Within r2SCAN, SrIrGaAl$_{3}$ in Pmma (remark: metallic, and in good metals electrons carry most of the heat) is found to have a bulk modulus divided by modulus of rigidity of 1.44, a longitudinal speed of sound of 4.74 km/s, a v$_{t}$ of 2.85 km/s, an average sound velocity of 3.15 km/s, a T$_{Debye}$ of 347 K and a theoretical minimum κ$_{L}$ of 0.80 W/(m·K).
C10H12ClNO3 in P21 was studied in r2SCAN+rVV10, where its bulk modulus divided by modulus of rigidity equals 2.15, its longitudinal speed of sound equals 3.96 km/s, its v$_{t}$ equals 2.12 km/s, its average sound velocity equals 2.37 km/s, its T$_{Debye}$ equals 338 K and its theoretical minimum κ$_{L}$ equals 1.0 W/(m·K).
Within r2SCAN, NbW$_{2}$Mo$_{3}$ in Cmmm (remark: metallic, and in good metals electrons carry most of the heat) is found to have a bulk modulus divided by modulus of rigidity of 2.18, a longitudinal speed of sound of 5.82 km/s, a v$_{t}$ of 3.11 km/s, an average sound velocity of 3.47 km/s, a T$_{Debye}$ of 410 K and a theoretical minimum κ$_{L}$ of 1.1 W/(m·K).
Within r2SCAN, Na$_{4}$Ga$_{3}$Ge$_{3}$O$_{12}$(BH$_{4}$) sodalite is found to have a bulk modulus divided by modulus of rigidity of 2.52, a longitudinal speed of sound of 5.05 km/s, a v$_{t}$ of 2.57 km/s, an average sound velocity of 2.88 km/s, a T$_{Debye}$ of 357 K and a theoretical minimum κ$_{L}$ of 0.98 W/(m·K).